Calculated properties

hybrid DFT (HSE06) gives alpha-Ga4GeO8 [C2/m] a computed energy gap of 4.25 eV.

r²SCAN+rVV10 gives Hf2BBi [P63/mmc] a magnetic moment per atom of 0.00 μB per atom.

DFT (r2SCAN) gives La₂RhGe₃ [Pmm2] a CIE L* of 77, a CIE a* of -2, a b* of 5 and a C* value in CIELAB color space of 6.

r²SCAN+rVV10 gives amorphous Si₀.₅₄La₀.₄Zr₀.₀₆O₁.₈ (remark: a learned potential made the glass) an electronic dielectric constant of 3.21 and a static dielectric constant of 13.1.

hybrid DFT (HSE06) predicts that CuAgSiSe₃ [P2₁] has a max. Γ phonon freq. (computed cell) of 452.8 cm^-1 and a mixing energy relative to Cu₂SiSe₃ and Ag₂SiSe₃ in the Cmc21 structure of 3.292 meV/atom.

DFT (r2SCAN) gives MnAgZn₂ [P4/mmm] a reflectivity for light of wavelength 450 nm of 57 %, a reflectivity for light of wavelength 550 nm of 56 %, a reflectivity for light of wavelength 633 nm of 68 % and a reflectivity for light of wavelength 650 nm of 71 %.

r²SCAN+rVV10 with HSE06 band edges predicts that Pnma PtSi(101) on P-4m2 InGaAs2(112) [zincblende (110)] (remark: this method failed a lab check: a barrier's change between two metals on one substrate) has a φBn of 0.0656 eV and a φBp of 0.493 eV.

DFT (r2SCAN) predicts that In5GaPb4 [P4/m] has a crystal density of 8.82 g/cc, a cohesion energy of 2.56 eV per atom and an electronic DOS g(EF) of 0.49 per eV per atom.

DFT (r2SCAN) gives silver gallium oxide [R3m] a crystal density of 7.50 g/cc.

r²SCAN+rVV10 gives I-42d ZnSiAs2(100) on I4/mmm K2HgO2(001) a work of separation W_sep of 0.145 J m⁻², a smallest cross-interface atomic separation of 3.49 Å and an interface dipole (ID) of 0.842 eV.

r²SCAN+rVV10 gives Cs₄CuO₂ [C2/m] a mean Cs Bader volume of 58.7 Å³, a mean Cu Bader volume of 23.4 Å³ and a mean O Bader volume of 16.8 Å³.

DFT (r2SCAN) predicts that Sc₅Ni₄Ge₄Si₂ [Immm] has a plasma frequency ωp of 2.01 eV, an rms band velocity at the Fermi level of 2.77 ×10⁵ m/s, a figure of merit ρ0λ of 38.5 ×10⁻¹⁶ Ω m², an ωp,min of 1.51 eV, a largest intraband plasma frequency of 2.60 eV and a best-axis ρλ of 25.5 ×10⁻¹⁶ Ω m².

r²SCAN+rVV10 predicts that Al4SbAs3 [P-43m] has a phonon cutoff frequency of 395 cm^-1, a phonon band centre of 229 cm^-1, a Debye temperature from the first moment of the phonon density of states of 438 K, a max. phononic bandgap width of 102 cm^-1, a zero-point energy of 42.5 meV/atom and a specific heat capacity at constant volume cV (T = 298 K) of 0.390 J/g·K.

DFT (r2SCAN) predicts that KTl₂Zn₂F₇ [I4/mmm] has an average electron effective mass of 0.75 m₀.

GW (G₀W₀@r²SCAN) gives Sm2Ta2O7Cl2 [C2/m] (remark: 4f levels left out) a computed minimum direct band gap of 5.40 eV, a quasi-particle pole strength at the valence band top of 0.76, a quasiparticle residue at the bottom of the conduction band of 0.81, a bandgap calculated with spin–orbit coupling (SOC) of 5.09 eV and a computed direct band gap with SOC of 5.32 eV.

r²SCAN and r²SCAN+rVV10 gives ScSiSe₃ [R-3] an optical permittivity ε_opt of 7.21, an ionic part of the relative permittivity of 4.44, a refr. index of 2.69, an optical birefringence of 0.574, a sub-bandgap reflectance of 0.209 and an electronic polarizability volume of 19.6 Å³ per formula unit.